O6RhSr2Y (P2_1/c) by r2SCAN => resistivity × MFP, worst axis 45.6 ×10⁻¹⁶ Ω m², transport spin polarisation -100 %
FeRu2Sc3 (P4/mmm) by r2SCAN => resistivity × MFP, worst axis 17.3 ×10⁻¹⁶ Ω m²
Al2BCo2La (P4/mmm) by r2SCAN => resistivity × MFP, worst axis 21.7 ×10⁻¹⁶ Ω m², transport spin polarisation 57 %
RhO(PO4) (C2/c) by r2SCAN => resistivity × MFP, worst axis 85.4 ×10⁻¹⁶ Ω m², transport spin polarisation -31 %
Ca6Pd3Pt (P2_1/m) by r2SCAN => resistivity × MFP, worst axis 50.8 ×10⁻¹⁶ Ω m²
Ir3La2PtSi4 (P-4m2) by r2SCAN => resistivity × MFP, worst axis 51.8 ×10⁻¹⁶ Ω m²